DFT results

Calculations on GeAs$_2$CSe$_5$ [P3m1] with rev-vdW-DF2 yield a unit cell volume (9 atoms) of 185.3 Å³.

Calculations on rhombohedral RbLi2ScF6 (rubidium lithium scandium fluoride) [No. 167] with DFT-r2SCAN yield a unit cell volume (hexagonal axes) of 923.4 Å³ and a number of atoms in the cell of 60.

With rev-vdW-DF2, we obtain for WMo$_2$S$_2$Se$_4$ [Cm] a unit cell volume (Z = 2) of 354.5 Å³.

Calculations on Sr$_2$Cu$_2$Al [Immm] with DFT-r2SCAN yield a unit cell volume of 250.5 Å³ and a number of formula units Z of 2.

Calculations on Ni2PSb2Cl [P21] with DFT-PBEsol yield a volume of the unit cell (12 atoms) of 209.3 Å³.

Calculations on NiHf$_2$N$_2$ [I4/mmm] with DFT-r2SCAN yield a conventional cell volume of 116.7 Å³ and a number of formula units Z of 2.

With DFT-PBE, we obtain for GaZr$_5$O$_8$ [P$\bar{4}$m2] a conventional cell volume (Z = 1) of 178.1 Å³.

Calculations on wurtzite CdTe [P63mc] with DFT-r2SCAN yield a conventional cell volume (Z = 2) of 139.9 Å³.

With DFT-PBEsol, we obtain for Ge$_2$ZrTiO$_8$ [Imm2] a volume of the conventional unit cell of 252.4 Å³ and a number of atoms in the cell of 24.

Calculations on Pt$_5$Pd [Cmmm] with PET-MAD-S 1.6 (machine-learned potential) yield a unit cell volume of 183.9 Å³ and a number of formula units Z of 2.

Calculations on ScAgGa [Imm2] with DFT-r2SCAN yield a unit cell volume (Z = 4) of 221.8 Å³ and a volume per atom of 18.49 Å³.

With RPBE, we obtain for SrGe2 [P6/mmm] a unit cell volume (Z = 1) of 82.98 Å³.